Simulation summary

Within DFT-PBEsol, CdGaSbS (R3m) (remark: doubtful: it relaxed to a cell whose proportions differ from the given one's by over 8%) is found to have a unit-cell volume (hexagonal axes) of 319.5 Å³, a number of formula units Z of 3 and a volume per atom of 26.63 Å³.

Within r²SCAN+U, VSi$_2$O$_6$ (C2/c) is found to have a volume of the unit cell (Z = 4) of 409.0 Å³ and a volume per atom of 11.36 Å³.